Simulation summary

1. TeSe₂ in No. 5, -2.25% biaxial strain in the (010) plane: rev-vdW-DF2 strain energy 6.198 meV per atom, direction-averaged in-plane stress σip (positive for tension) -1.625 GPa
2. MgZn3O4 in Cmmm, -2.4% uniaxial strain along [100]: PET-MAD-S 1.6 (machine-learned potential) strain energy 4.145 meV per atom, σ_uniaxial (tensile > 0) -5.902 GPa
3. Na₂MnSiSe₄ in No. 81, +1% biaxial strain in the (100) plane: MACE-MPA-0+D3(BJ) (machine-learned potential) (remark: doubtful: the cells may differ in a second way, such as a distortion that only some of them made, so their differences needn't come from the stated change) strain energy -6.228 meV per atom, direction-averaged in-plane stress σip (positive for tension) 0.835 GPa
4. MgBe₅S₂Te₄ in No. 156, +3% uniaxial strain along [0001], other dimensions held: PBEsol+D3(BJ) strain energy 8.009 meV per atom, σ_uniaxial (tensile > 0) 4.197 GPa
5. Hf2S in P63/mmc, -1.2% biaxial strain in the (10-10) plane: GGA-PBEsol strain energy 4.288 meV per atom, direction-averaged in-plane stress σip (positive for tension) -3.190 GPa
6. rock-salt CdS, +0.5% uniaxial strain along [110]: GGA-PBEsol strain energy 0.141 meV per atom, σ_uniaxial (tensile > 0) 0.468 GPa
7. C40 VSi₂, +1% biaxial strain in the (11-20) plane, other dimensions held: CHGNet 0.3.0 (machine-learned potential) strain energy 2.530 meV per atom, direction-averaged in-plane stress σip (positive for tension) 3.327 GPa
8. Sc2GaF9 in P-3m1, -3.6% uniaxial strain along [0001], other dimensions held: HSE06 hybrid DFT (remark: doubtful: two programs disagree under PBEsol) strain energy 9.704 meV per atom
9. Co2ZrSi2 in I4/mmm, -1.5% biaxial strain in the (100) plane: MACE-MPA-0 (machine-learned potential) strain energy 7.664 meV per atom, direction-averaged in-plane stress σip (positive for tension) -6.197 GPa
10. TaW₅ in No. 65, -3.6% uniaxial strain along [001]: EAM (force field) strain energy 24.48 meV per atom, σ_uniaxial (tensile > 0) -13.23 GPa
11. WZ InAs, +4.5% shear strain between [0001] and [1-100]: r2SCAN meta-GGA strain energy 4.160 meV per atom, shear stress τ 1.037 GPa
12. Ag₁₅P₄S₁₆Cl₃ in No. 220, +3% biaxial strain in the (110) plane, other dimensions held: GGA-PBEsol strain energy 14.30 meV per atom, direction-averaged in-plane stress σip (positive for tension) 3.425 GPa
13. Pt3CuAl2 in P3m1, +1.2% biaxial strain in the (0001) plane: PET-MAD-S 1.6 (machine-learned potential) strain energy 3.678 meV per atom, direction-averaged in-plane stress σip (positive for tension) 3.285 GPa
14. Y₆MoO₁₂ in No. 148, +3% shear strain between [11-20] and [1-100]: GGA-PBEsol strain energy 2.195 meV per atom, shear stress τ 1.774 GPa
15. Al₂NP in No. 160, -4.5% biaxial strain in the (0001) plane, other dimensions held: N12 strain energy 48.43 meV per atom, direction-averaged in-plane stress σip (positive for tension) -12.63 GPa
16. zinc-blende GaN in No. 216, -2% biaxial strain in the (110) plane: GGA-PBEsol strain energy 11.84 meV per atom, direction-averaged in-plane stress σip (positive for tension) -8.346 GPa
17. Pb₅SnTe₆ in No. 12, +0.75% biaxial strain in the (100) plane: GGA-PBEsol strain energy 0.724 meV per atom, direction-averaged in-plane stress σip (positive for tension) 0.464 GPa
18. InGaO₃ in No. 161, +1.5% biaxial strain in the (0001) plane: r2SCAN meta-GGA strain energy 6.359 meV per atom, direction-averaged in-plane stress σip (positive for tension) 6.090 GPa
19. Pb₄SnS₃Se₂ in No. 44, -1% biaxial strain in the (100) plane: SevenNet-l3i5 (machine-learned potential) strain energy 1.435 meV per atom, direction-averaged in-plane stress σip (positive for tension) -0.840 GPa
20. Zr₃InN in No. 221, -3% uniaxial strain along [001]: PET-OMat-S (machine-learned potential) strain energy 4.165 meV per atom, σ_uniaxial (tensile > 0) -2.774 GPa
21. ZrTe in No. 129, -1.2% biaxial strain in the (001) plane: HSE06+D3(BJ) strain energy 5.165 meV per atom, direction-averaged in-plane stress σip (positive for tension) -2.952 GPa
22. InAl₃P₂Sb₂ in No. 160, +0.5% biaxial strain in the (0001) plane: PBEsol+D3(BJ)+SOC strain energy 0.538 meV per atom, direction-averaged in-plane stress σip (positive for tension) 0.681 GPa
23. Mg2ZnBN3 in P63/mmc, -0.75% biaxial strain in the (0001) plane: PET-OMat-S (machine-learned potential) strain energy 1.087 meV per atom, direction-averaged in-plane stress σip (positive for tension) -1.904 GPa
24. InAl₂BN₄ in No. 111, +3% biaxial strain in the (001) plane: GGA-PBEsol strain energy 16.88 meV per atom, direction-averaged in-plane stress σip (positive for tension) 8.656 GPa
25. Sn₃S₂Se₄ in No. 164, +1.5% biaxial strain in the (0001) plane: r2SCAN+rVV10 strain energy 4.751 meV per atom, direction-averaged in-plane stress σip (positive for tension) 1.962 GPa
26. ZnSiO₃ ilmenite, -0.75% uniaxial strain along [1-100]: MACE-MPA-0 (machine-learned potential) strain energy 0.458 meV per atom, σ_uniaxial (tensile > 0) -2.095 GPa
27. Ti₅Pd in No. 123, +1.6% uniaxial strain along [001]: EAM (force field) strain energy 0.634 meV per atom, σ_uniaxial (tensile > 0) 0.725 GPa
28. SrIr₂O₆ in No. 162, +2.25% uniaxial strain along [0001]: MACE-MPA-0 (machine-learned potential) strain energy 1.379 meV per atom, σ_uniaxial (tensile > 0) 1.333 GPa
29. Hf4TaW3Si4 in I-42m, -2.25% biaxial strain in the (001) plane: HISS strain energy 25.51 meV per atom, direction-averaged in-plane stress σip (positive for tension) -11.35 GPa
30. ilmenite-type MgGeO₃ in No. 148, -3% uniaxial strain along [0001], other dimensions held: CHGNet 0.3.0+D3(BJ) (machine-learned potential) strain energy 5.645 meV per atom, σ_uniaxial (tensile > 0) -6.596 GPa
31. Pb₈S₅SeTe₂ in No. 10, +4.5% uniaxial strain along [001]: r2SCAN meta-GGA strain energy 9.309 meV per atom, σ_uniaxial (tensile > 0) 2.385 GPa
32. Zn4Hg3Se3Te4 in R3m, +2% biaxial strain in the (0001) plane: GGA-PBEsol strain energy 5.452 meV per atom, direction-averaged in-plane stress σip (positive for tension) 1.561 GPa